Simulation summary

compound	space group	case	functional	remark	defect formation energy [eV]
WCo2Ga	P4/mmm	neutral Co-on-W antisite, 32-atom cell, from the pure elements	r²SCAN	-	1.0
VAu₄	I4/m	neutral vanadium vacancy defect, V-rich limit	r²SCAN	-	0.8
HfTi2SnS8	P3m1	neutral S vacancy (site 6 of 8), 36-atom cell, from the pure elements	r2SCAN+D3(BJ)	doubtful: it includes the strain energy of another functional's geometry	1.9
ordered Ga₀.₇₅Al₀.₂₅Sb	P-4m2	neutral antimony vacancy defect (next to 2 Al and 2 Ga), 32-atom supercell, referenced to the pure elements	r2SCAN+D4	-	3.6
Bi₃IrO₇	P-1	neutral oxygen vacancy defect, Wyckoff position 2i (0.47, 0.36, 0.17), O-rich limit	r²SCAN	-	1.9
CdBiSb	P1	neutral Bi-on-Cd antisite (site 2 of 2), 36-atom cell, from the pure elements	HSE06	doubtful: it includes the strain energy of another functional's geometry	0.2
antiperovskite Y₃InC	-	neutral carbon vacancy defect, C-rich limit	r²SCAN	-	1.6
Sn4AsTe2S	P2/m	neutral Sn vacancy (next to 1 As, 2 S and 3 Te), 32-atom cell, from the pure elements	PBEsol	-	0.8
V2GeN	P63/mmc	neutral N vacancy, N-rich	PBEsol	-	2.7
CuGeAsSe	Pmn2₁	neutral copper vacancy defect, Cu-rich limit	r²SCAN	-	0.3
InGa₃Al₃Sb₇	P1	neutral antimony vacancy defect (site 4 of 7), 28-atom supercell, referenced to the pure elements	r²SCAN	-	3.3
Pd3Sn	I4/mmm	neutral H interstitial, 32-atom cell, Pd-rich	PBEsol	-	0.3
Cr₄BiSe₈	R-3m	neutral chromium vacancy defect (site 1 of 2), 26-atom supercell, referenced to the pure elements	MACE-MPA-0 (machine-learned potential)	-	1.1
TaMnIrRh	I-4m2	neutral manganese vacancy defect, 32-atom supercell, referenced to the pure elements	r²SCAN	doubtful: it includes the strain energy of another functional's geometry	1.5
HfTiMoSi₆	P2	neutral molybdenum-on-hafnium antisite defect, 36-atom supercell, referenced to the pure elements	r²SCAN	-	0.0
Zn₄SSeTe₂	Pmm2	neutral selenium-on-sulfur antisite defect, 32-atom supercell, referenced to the pure elements	PBEsol	-	0.2
YPd₃Al₂	P6₃/mmc	neutral carbon interstitial, 36-atom supercell, referenced to the pure elements	r²SCAN	-	1.7
Ca6HfO8	Fm-3m	neutral Ca vacancy, Ca-rich	r²SCAN	-	9.5
Bi₃Se₃O	P6₃/m	neutral selenium vacancy defect, 28-atom supercell, referenced to the pure elements	PET-OMAD-S (machine-learned potential)	-	1.3
Pb₇STe₆	P-1	neutral lead-on-tellurium antisite defect (site 2 of 3), 28-atom supercell, referenced to the pure elements	PBEsol	-	2.1
YNiZn₁₁	P-1	neutral zinc vacancy defect (next to 10 Zn), 26-atom supercell, referenced to the pure elements	SevenNet-l3i5 (machine-learned potential)	-	0.4
Rb2Cd2SSe2	C2/m	neutral S-on-Se antisite, 28-atom cell, from the pure elements	HSE06	doubtful: it includes the strain energy of another functional's geometry	0.1
hexagonal WC	P-6m2	neutral tungsten vacancy defect, W-rich limit	r²SCAN	-	6.5
CaBi2Ta2O9	Cmc21	neutral O vacancy, O-rich	r²SCAN	-	3.9
La₂Hf₂O₇	P2₁	neutral oxygen vacancy defect, under O-rich growth conditions, 2a site at x = 0.46, y = 0.73, z = 0.52	r²SCAN	-	6.8
Sr₄PtAg	P4/mmm	neutral interstitial platinum, 24-atom supercell, referenced to the pure elements	r²SCAN	-	-2.1
In7GaAsSb7	Cm	neutral As-on-In antisite (site 7 of 7), 48-atom cell, from the pure elements	HSE06	doubtful: it includes the strain energy of another functional's geometry	1.5
Ba₄SrSn₃O₁₂	Im-3m	neutral oxygen vacancy defect (next to 1 Sn), 40-atom supercell, referenced to the pure elements	HSE06	doubtful: it includes the strain energy of another functional's geometry	-1.9
Mg₂ZrO₄	C2/m	neutral zirconium vacancy defect, 42-atom supercell, referenced to the pure elements	HSE06	-	17.7
Ta₂MoAlN₂	P4/nmm	neutral molybdenum-on-tantalum antisite defect (site 1 of 2), 48-atom supercell, referenced to the pure elements	HSE06	doubtful: it includes the strain energy of another functional's geometry	1.8
ordered Si₀.₅Ge₀.₂₅Sn₀.₂₅	I2₁2₁2₁	neutral silicon-on-tin antisite defect, 32-atom supercell, referenced to the pure elements	PET-OMat-S (machine-learned potential)	-	-0.2
ZrTa₃V₈	P3m1	neutral vanadium vacancy defect (site 3 of 4), 36-atom supercell, referenced to the pure elements	HSE06	doubtful: it includes the strain energy of another functional's geometry	2.6